Crystal & Space group & Functional & Result \\
\hline
ScAlN2 (scandium aluminum nitride) & C2/m, #12 & PET-OMAD-S (machine-learned potential) & conventional cell volume 183.2 Å³; number of formula units Z 4 \\
Pd2PtNi5 intermetallic & Cmmm, #65 & PBEsol & conventional cell volume (Z = 2) 194.3 Å³ \\